Calculated properties

1. CaAl₂SiO₆ (P1, no. 1): HSE calculated E_gap 6.62 eV